{"compound": "orthorhombic BaZrSe3", "space_group": "C222_1", "method": "r2SCAN+rVV10", "energy above the hull (EAH) [meV atom⁻¹]": 74, "atomisation energy per atom [eV atom⁻¹]": 5.15, "DOS at EF [per eV per atom]": 0.02, "unenhanced Sommerfeld coefficient γ [mJ/(mol K²)]": 0.25, "density ρ [g cm⁻³]": 5.47}
{"compound": "Ba3CaMo2O9", "space_group": "C2", "method": "r2SCAN+U", "heat capacity at 50 K and constant volume [J/(mol K)]": 74, "heat capacity at 100 K and constant volume [J/(mol K)]": 159, "heat capacity at 200 K and constant volume [J/(mol K)]": 260, "heat capacity at 298 K and constant volume [J/(mol K)]": 306, "heat capacity at 600 K and constant volume [J/(mol K)]": 352, "heat capacity at 1000 K and constant volume [J/(mol K)]": 366}
{"compound": "orthorhombic MoO2F2", "space_group": "Cmcm", "method": "r2SCAN+rVV10", "heat capacity at 50 K and constant volume [J/(mol K)]": 17.5, "heat capacity at 100 K and constant volume [J/(mol K)]": 44.0, "heat capacity at 200 K and constant volume [J/(mol K)]": 76.0, "heat capacity at 298 K and constant volume [J/(mol K)]": 92.5, "heat capacity at 600 K and constant volume [J/(mol K)]": 113.5, "heat capacity at 1000 K and constant volume [J/(mol K)]": 120.0}
{"compound": "monoclinic AgIrF5", "space_group": "C2/c", "method": "r2SCAN", "vibrational entropy S_vib at T = 50 K [J/(mol K)]": 30.1, "vibrational entropy S_vib at T = 100 K [J/(mol K)]": 74.9, "vibrational entropy S_vib at T = 200 K [J/(mol K)]": 148.4, "vibrational entropy S_vib at T = 298 K [J/(mol K)]": 203.0, "vibrational entropy S_vib at T = 600 K [J/(mol K)]": 313.6, "vibrational entropy S_vib at T = 1000 K [J/(mol K)]": 400.4}